Computed values

Cs2TlBr5 in Pnma, no. 62, (101)-oriented surface, top layer CsTlBr, then Br, from the bulk band edges
functional: r²SCAN+rVV10
valence band maximum below the vacuum level: 6.10 eV